Calculated properties

Compound	Space group	Method	Result
FeSeO4	No. 63	r2SCAN+U	electron effective mass me* along the a direction 0.41 m0; effective electron mass in the b direction 0.56 m0; me*[001] 0.57 m0
PbIn2O5	No. 63	DFT (r2SCAN)	me*[001] 0.16 m0; effective electron mass in the b direction 0.21 m0; electron effective mass me* along the a direction 0.23 m0
Ca2La3Sb3O14	No. 166	DFT (r2SCAN)	mn* parallel to the (001) plane 0.42 m0; me*[001] 0.53 m0
PuSnCl5	P21/m	r2SCAN+rVV10	effective electron mass in the b direction 4.5 m0